DFT results

Q: What does r2SCAN give for CsCdInTe3 [C2/c]?
A: The unit cell volume is 3970 Å³ and the number of formula units Z is 16.

Task: estimate the PET-OMAD-S (machine-learned potential) result for SnCd4SeTe4 [R3m].
Answer: unit-cell volume (hexagonal axes, Z = 3) 800.3 Å³

Q: What does HSE06 give for barium palladium selenide (Ba2PdSe3) [Immm]?
A: The cell volume is 365.3 Å³ and the number of atoms in the cell is 12.

Q: What does r2SCAN give for rhodium zinc carbide (Rh3ZnC) [Pm-3m]?
A: The conventional cell volume (5 atoms) is 64.10 Å³ and the volume per atom is 12.82 Å³.

Task: estimate the r²SCAN+rVV10 result for CaMgSn2S4 [R-3m].
Answer: unit cell volume (hexagonal axes) 539.8 Å³ and number of formula units Z 3

Q: What does r²SCAN+rVV10 give for hafnium tungsten chloride (HfW3Cl10) [C2/m]?
A: The volume of the conventional unit cell (Z = 4) is 1518 Å³.

Task: estimate the HSE06 result for Na2SrSnTe4 [I-42m].
Answer: volume of the conventional unit cell 520.0 Å³, number of formula units Z 2 and volume per atom 32.50 Å³

Q: What does r2SCAN give for Mg2As2O7 [C2]?
A: The cell volume is 259.8 Å³ and the number of atoms in the cell is 22.

Q: What does HSE06 give for SrCa3Mg6Ga2 intermetallic [R3m]?
A: The unit cell volume (hexagonal axes) is 968.9 Å³, the number of formula units Z is 3 and the volume per atom is 26.91 Å³.

Q: What does r2SCAN give for Re5Al4Si6 [I4]?
A: The cell volume V (Z = 2) is 399.6 Å³.

Q: What does SevenNet-0 (machine-learned potential) give for delafossite CuInO2 [R-3m]?
A: The unit cell volume (hexagonal axes, Z = 3) is 170.5 Å³.

Q: What does AM05 give for Cu3VSe2S2 [Cmm2]?
A: The unit cell volume (Z = 2) is 322.5 Å³ and the volume per atom is 20.16 Å³.

Task: estimate the r2SCAN result for Y4Rh3Zn [Pmmm].
Answer: cell volume V 164.0 Å³ and number of formula units Z 1

Task: estimate the r²SCAN+U result for CsMnF4 [P4/mmm].
Answer: unit cell volume (6 atoms) 100.7 Å³

Task: estimate the r2SCAN result for Ti8In2C3N3 [P-3m1].
Answer: unit cell volume (Z = 1) 195.2 Å³

Q: What does PBEsol give for MgNi5 intermetallic [Cmmm]?
A: The volume of the unit cell (12 atoms) is 134.2 Å³.